Simulation summary

When Si (P42/ncm) is calculated with r²SCAN, the mass density is 2.24 g/cc and the atomization energy per atom is 4.61 eV/atom. When Si (Fd-3m) is measured, the cohesive energy is 455.6 kJ/mol (298 K). When Si (α) is measured, the density is 2.33 g/cm³ (298 K).
When Cs$_2$O$_4$PbZn (No. 7) is calculated with r²SCAN, the mass density is 6.09 g/cc, the ΔE vs. competing phases is 57 meV atom⁻¹ and the atomization energy per atom is 3.49 eV/atom.
We ran r²SCAN on Hf2AgN (P63/mmc) and found that its mass density is 12.38 g/cc, its mean nearest-neighbour distance is 2.424 angstrom, its cell length a is 3.214 angstrom, its c is 14.36 angstrom and its mean Ag–neighbor distance (12 nearest neighbors) is 3.102 angstrom.
We ran r2SCAN+rVV10 on a-In$_{0.51}$Ga$_{0.27}$Si$_{0.22}$O$_x$ (remark: a learned potential made the glass) and found that its ρ is 5.392 g/cc, its elastic modulus (E) is 94.3 GPa, its cation coordination number (mean) is 4.94, its mean bond distance is 1.993 angstrom and its formation energy E$_f$ is -2.13 eV/atom.
When F$_{16}$Rb$_3$Ti$_4$ (No. 115) is calculated with r²SCAN, the mass density is 3.27 g/cc, the ΔE vs. competing phases is 5 meV atom⁻¹, the atomization energy per atom is 5.07 eV/atom and the D(E$_F$) is 0.15 per eV per atom.
When Fe$_4$PdRh$_3$ (No. 229) is calculated with r²SCAN, the mass density is 9.76 g/cc, the ΔE vs. competing phases is 43 meV atom⁻¹, the atomization energy per atom is 5.06 eV/atom and the D(E$_F$) is 0.83 per eV per atom.
When S$_5$Y$_2$Zr (No. 63) is calculated with r2SCAN+rVV10, the mass density is 3.32 g/cc.
We ran r²SCAN on ReRu (No. 187) and found that its mass density is 16.95 g/cc, its ΔE vs. competing phases is 15 meV atom⁻¹, its atomization energy per atom is 7.00 eV/atom and its D(E$_F$) is 0.71 per eV per atom.
When amorphous Ta45Si30Hf25 oxide is calculated with r2SCAN+rVV10 (remark: a learned potential made the glass), the ρ is 6.245 g/cc, the elastic modulus (E) is 81.633 GPa, the cation coordination number (mean) is 5.144, the mean bond distance is 1.908 angstrom and the formation energy E$_f$ is -3.146 eV/atom.
When In$_4$SbSn (No. 123) is calculated with r²SCAN, the mass density is 7.171 g/cc, the mean nearest-neighbour distance is 3.274 angstrom, the cell length a is 4.025 angstrom, the c is 10.00 angstrom and the average distance from the In site to its 10 nearest neighbors is 3.308 angstrom.
When Al$_4$Co$_2$Pt (No. 166) is calculated with r²SCAN, the mass density is 7.437 g/cc, the mean nearest-neighbour distance is 2.427 angstrom, the cell length a is 4.082 angstrom, the c is 19.53 angstrom and the average distance from the Pt site to its 14 nearest neighbors is 2.681 angstrom.
When BaS$_3$Sn (No. 15) is calculated with r2SCAN+rVV10 (remark: elastically unstable), the mass density is 4.57 g/cc. Measurements on BaS3Sn (monoclinic) find a density of 4.14 g/cm³ (experimental).